Sm(SeO3)Cl (No. 62); r2SCAN+rVV10; energy of formation -2.24 eV/atom
MgCoWCl7 (No. 12); r2SCAN+U+rVV10; energy of formation -1.38 eV/atom
K2TcH9 (No. 155); DFT (r2SCAN); energy of formation -0.26 eV/atom
TaPdB (Cmcm); DFT (r2SCAN); energy of formation -0.67 eV/atom